DFT results

monoclinic Na2Ni2MnO6 (C2/m, no. 12) was studied in HSE06, where its theoretical minimum direct band gap equals 2.48 eV. Within HSE06, trigonal KBiMgBr6 (P312, no. 149) is found to have a theoretical minimum direct band gap of 4.31 eV, a theoretical band gap with SOC of 3.10 eV and a theoretical SOC-corrected minimum direct gap of 3.10 eV. monoclinic ThVO4F (C2/m, no. 12) was studied in HSE06, where its theoretical minimum direct band gap equals 4.85 eV, its theoretical band gap with SOC equals 4.65 eV and its theoretical SOC-corrected minimum direct gap equals 4.85 eV. Within HSE06, triclinic Cd2CP2O6Cl2·5H2O (P-1, no. 2) is found to have a theoretical minimum direct band gap of 5.81 eV and a theoretical band gap with SOC of 5.64 eV. Within r2SCAN, CaAg(SeO3)2 (C2/c) is found to have a theoretical minimum direct band gap of 0.94 eV. monoclinic C6H4ClNO3 (P2_1/c, no. 14) was studied in HSE06, where its theoretical minimum direct band gap equals 4.10 eV and its theoretical band gap with SOC equals 3.84 eV. Within r2SCAN0, Ba3Hf2O7 (I4/mmm) is found to have a theoretical minimum direct band gap of 6.33 eV, a D_calc of 7.79 g/cm3 and a decomposition energy ΔEd (compound minus competing phases) of -1 meV/atom. Within HSE06, corrected for spin-orbit coupling, rhombohedral ReCl3 (R-3m, no. 166) (remark: it relaxed far from the starting structure) is found to have a theoretical minimum direct band gap of 1.75 eV. orthorhombic SnGe3Se4 (Pmn2_1, no. 31) was studied in HSE06, where its theoretical minimum direct band gap equals 0.81 eV, its theoretical band gap with SOC equals 0.79 eV and its theoretical SOC-corrected minimum direct gap equals 0.79 eV. tetragonal CaFeSi4O10 (P4/ncc, no. 130) was studied in r2SCAN+U, where its theoretical minimum direct band gap equals 3.85 eV. Within optB86b-vdW, monoclinic GaCl3 (C2/m, no. 12) is found to have a theoretical minimum direct band gap of 3.93 eV. Within HSE06, C4H2N4S4 (C2/c) is found to have a theoretical minimum direct band gap of 4.35 eV and a theoretical band gap with SOC of 4.33 eV. Within HSE06, monoclinic C14H12CoN4O2 (C2/c, no. 15) is found to have a theoretical minimum direct band gap of 4.05 eV. CaCl2-type CaBr2 was studied in HSE06, where its theoretical minimum direct band gap equals 5.83 eV and its D_calc equals 3.28 g/cm3. In experiments on CaBr2 (Pnnm), the density is 3.353 g/cm³ (given as specific gravity). Within r2SCAN0, monoclinic B4C (Cm, no. 8) is found to have a theoretical minimum direct band gap of 4.98 eV. In the lab, B4C (R-3m) shows a band gap of 2.09 eV (boron carbide, exact stoichiometry not stated; later revised value). triclinic C10H17NO5S (P-1, no. 2) was studied in HSE06, where its theoretical minimum direct band gap equals 6.29 eV and its theoretical band gap with SOC equals 6.27 eV. TlHP2O6 (P-1) was studied in r2SCAN, where its theoretical minimum direct band gap equals 5.09 eV and its theoretical band gap with SOC equals 4.60 eV. Within HSE06, monoclinic Zn3Fe2GeS8 (Pc, no. 7) is found to have a theoretical minimum direct band gap of 2.41 eV, a D_calc of 3.53 g/cm3 and a decomposition energy ΔEd (compound minus competing phases) of 57 meV/atom. Within HSE06, monoclinic Na2MnThSe4 (P2/m, no. 10) is found to have a theoretical minimum direct band gap of 1.99 eV and a theoretical band gap with SOC of 1.99 eV. Within HSE06, cubic TiGeF6 (Fm-3m, no. 225) is found to have a theoretical minimum direct band gap of 4.06 eV and a theoretical band gap with SOC of 4.05 eV. tetragonal Li4SeS (I4_1/amd, no. 141) was studied in HSE06, where its theoretical minimum direct band gap equals 4.02 eV and its theoretical band gap with SOC equals 3.95 eV. PbSn4Te5 (I4/mmm) was studied in HSE06, where its theoretical minimum direct band gap equals 0.37 eV. tetragonal Ag2BeGeS4 (I-4, no. 82) was studied in HSE06, where its theoretical minimum direct band gap equals 2.69 eV. Within HSE06, rhombohedral Cs3Y3ZrS8 (R-3m, no. 166) is found to have a theoretical minimum direct band gap of 2.70 eV and a theoretical band gap with SOC of 2.67 eV.